Calculated properties

Calculations on Cl1 H3 Li4 [Pm-3m] with GGA-PBE (remark: doubtful: the cell and its end members may not have kept one structure) yield an energy of mixing ΔE_mix (reference states: LiCl and LiH, both in space group Fm-3m) of 127.8 meV/atom. With PBE+D3(BJ), we obtain for Li4HCl3 [Pm-3m] (remark: doubtful: it includes the strain energy of another functional's geometry) an energy of mixing ΔE_mix (reference states: LiCl and LiH, both in space group Fm-3m) of 86.64 meV/atom.